First-principles data

Calculations on NiAs₂S₄ (Fd3̄m) with r2SCAN+rVV10 (remark: the magnetic order is undecided) yield a magnetic moment per formula unit of 1.11 μB.
Calculations on Zr₂SeS (P4₂/n) with DFT-r2SCAN (remark: the magnetic order is undecided) yield a M_tot per f.u. of 0.35 μ_B.
With r2SCAN+rVV10, we obtain for Mg3WP4 (P1) a total magnetic moment per formula unit of 0.00 μB.
Calculations on SrPtZn (P6₃/mmc) with DFT-r2SCAN yield a net magnetic moment of 0.00 μB/formula unit.
With DFT (LDA), we obtain for Na₂LiOs₂O₆ (R3̄) a total spin moment per formula unit of 0.39 μB.
Calculations on LaRh₄Co₃O₁₂ (Im3̄) with DFT-r2SCAN (remark: another spin order may be lower) yield a total magnetic moment of 2.0 μB/formula unit.
With vdW-DF-C09, we obtain for Fe2PdNi (P4/mmm) a magnetic moment of 6.49 μB/formula unit.
With r2SCAN+rVV10, we obtain for Zr₃PtC (Cmcm) a total spin moment per formula unit of 0.00 μB.
With DFT-r2SCAN, we obtain for LiPt₂In (I4/mmm) a total spin moment of 0.00 μB per formula unit.
With DFT-HSE06, we obtain for MgCoSn (P4/nmm) (remark: other calculations of this phase find no net moment) a total spin moment of 1.77 μB per formula unit.
With DFT-PBE, we obtain for Cr₂Te₃ (R3̄) a magnetic moment of 6.05 μB/formula unit.
Calculations on KYTe2 (R-3m) with r2SCAN+rVV10 yield a total spin moment of 0.00 μB per formula unit.
Calculations on Heusler MnCo2Si (Fm-3m) with TM yield a net moment of 5.0 μB/formula unit.
Calculations on Sc2AsS (P4/nmm) with DFT-r2SCAN yield a net magnetic moment of 0.00 μB per formula unit.
With r2SCAN+rVV10, we obtain for Zr₅Pb₂Te (Cmcm) a total magnetic moment per formula unit of 0.00 μB.
With DFT-HSE06, we obtain for Rb₃YCl₆ (P2₁/c) a M_tot per f.u. of 0.00 μ_B.
With r2SCAN+rVV10, we obtain for Mn₂BeAs₂ (P4₂/nmc) a net magnetisation of 0.00 μB per formula unit.
With revTPSS, we obtain for CoIrPt2CuAl5 (Pm) (remark: another spin order may be lower) a magnetic moment per formula unit of 0.54 μB.
Calculations on Gd(OH)2Cl (P4mm) with r2SCAN+rVV10 yield a net magnetisation of 0.00 μB per formula unit.
Calculations on Hf₂Co₂In (Cmmm) with DFT-r2SCAN yield a total spin moment of 0.00 μB per formula unit.
Calculations on LaFeLu₂O₆ (Amm2) with DFT-PBE (remark: another spin order may be lower) yield a magnetic moment per formula unit of 5.0 μB.
Calculations on La3SbSe6 (Cmc21) with r2SCAN+rVV10 yield a total spin moment of 0.00 μB per formula unit.
With DFT-HSE06, we obtain for Co₂PtNi₄ (Imm2) (remark: another spin order may be lower) a net moment of 7.61 μB/formula unit.
With DFT-PBE, we obtain for Na3CrF6 (P21/c) a M_tot per f.u. of 3.0 μ_B.
Calculations on Ti₄CN (Imma) with DFT-r2SCAN (remark: the magnetic order is undecided) yield a net magnetisation of 0.47 μB per formula unit.
With DFT-r2SCAN, we obtain for K2Zn3ScF12 (R-3m) a magnetic moment of 0.00 μB per formula unit.
Calculations on RbMoO(PO₄)Cl (P4/nmm) with DFT-r2SCAN yield a total magnetic moment of 1.00 μB per formula unit.
Calculations on GdAgTe₂ (P4̄2₁m) with DFT-HSE06 yield a net moment of 0.00 μB/formula unit.
With vdW-DF-cx, we obtain for FePtNi (C2) a net magnetic moment of 3.81 μB per formula unit.
Calculations on Lu₂MgPtO₆ (P2₁/c) with DFT-r2SCAN yield a magnetic moment of 0.00 μB/formula unit.
With r2SCAN+U, we obtain for Ra₂GdWO₆ (P6₃/mmc) (remark: the magnetic order is undecided) a total magnetic moment of 0.00 μB/formula unit.
With DFT-r2SCAN, we obtain for Mn₆C (Cmcm) (remark: the magnetic order is undecided) a total spin moment per formula unit of 0.40 μB.